Simulation summary

formula & space group & theory & unit cell volume [Å³] & number of formula units Z \\
\hline
Ga2AlPAs2 & P3m1 & r2SCAN meta-GGA & 131.8 & 1 \\